Simulation summary

With r²SCAN+rVV10, we obtain for gadolinium protactinium telluride (GdPaTe$_4$) (Imm2) an electrons per atom (filled shells, Gd 5d) of 2.1, an electrons per atom (filled shells, Gd 4f) of 7.1, a band centre from the Fermi level (filled shells, Gd 4f) of -6.04 eV, an electrons per atom (filled shells, Pa 6d) of 2.8, an electrons per atom (filled shells, Pa 5f) of 1.8 and a band centre from the Fermi level (filled shells, Pa 5f) of -1.34 eV.
With r²SCAN, we obtain for CaB3O4(OH)3·H2O (P21/c) an electrons per atom (filled shells, H 1s) of 0.4, a band centre from the valence band top (filled shells, H 1s) of -6.32 eV, an electrons per atom (filled shells, B 2p) of 1.1, a band centre from the valence band top (filled shells, B 2p) of -5.17 eV, an electrons per atom (filled shells, O 2p) of 5.0 and a band centre from the valence band top (filled shells, O 2p) of -3.05 eV.
Calculations on electrons in gallium titanium oxide (Ga$_2$Ti$_2$O$_7$) (P2$_1$/c) with r²SCAN+SOC yield a Seebeck coefficient at 900 K (doping 1e+18 per cm³) of -813 μV/K, a Seebeck coefficient at 900 K (doping 1e+19 per cm³) of -615 μV/K, a Seebeck coefficient at 900 K (doping 1e+20 per cm³) of -416 μV/K and a Seebeck coefficient at 900 K (doping 1e+21 per cm³) of -216 μV/K.
Calculations on holes in SrCa2PN (P4/mmm) with r²SCAN+SOC (remark: The undoped crystal's own electrons and holes change the coefficient by 10 μV/K or more up to 10¹⁸ per cm³ at 900 K, and the second set's often at heavier doping and lower temperature too. Those values hang on the gap, and on giving electrons and holes the same relaxation time. r2SCAN usually makes a gap too narrow. HSE06 gives these bands a gap of 1.17 eV) yield a highest power factor over relaxation time (with a coefficient of at least 100 microvolt per K, 300 K) of 2.7 ×10¹⁰ W/(m K² s) and a highest power factor over relaxation time (with a coefficient of at least 100 microvolt per K, 600 K) of 16 ×10¹⁰ W/(m K² s).
With r²SCAN, we obtain for Mg$_3$ScNi$_4$ intermetallic (P4/mmm) a lattice constant a of 3.099 Å and a lattice constant c of 11.85 Å.
Calculations on silver manganese oxide (Ag$_4$Mn$_3$O$_8$) (R32) with r²SCAN+U yield a magnetisation of 0.59 T.
With r²SCAN shifted to the HSE06 gap, we obtain for ZnErAsO (P4/nmm) a refractive index at long wavelengths of 3.04, an electronic permittivity of 9.21, a refractive index at 589 nm of 3.42, a birefringence at long wavelengths of 0.167, a birefringence at 589 nm of 0.339 and an onset of direct absorption at 1 per μm of 2.37 eV.
Measurements on UO3 (phase not stated) find a formation enthalpy of -294 kcal/mol, or -3.187 eV/atom (298 K). With LAK, we obtain for eta-UO$_3$ (remark: doubtful: it includes the strain energy of another functional's geometry) a formation energy of -3.43 eV per atom.
With r²SCAN, we obtain for a dilute As solute in niobium silicide (Nb$_3$Si$_2$) (P4/mbm) (remark: it replaces Si; with a chemical potential of -0.3 eV for the replaced atom) a heat of solution from its element of 0.34 eV.
Calculations on P4$_2$/mnm GeO$_2$(100)/P4$_2$/nmc HfO$_2$(001), lattice match 2 with r²SCAN+rVV10 with HSE06 band edges yield a valence offset (film less substrate) of 0.789 eV and a conduction offset (film less substrate) of -1.77 eV.
Calculations on C2H4B7N7 (Pm) with r²SCAN+rVV10 yield a volume of 8.2 Å³ per atom.
Calculations on C$_{11}$H$_{18}$Cl$_2$N$_4$OPdS (P$\bar{1}$) with r²SCAN+rVV10 yield an energy above hull of 250 meV/atom, a cohesive energy of 4.36 eV/atom and a density of 1.80 g/cm³.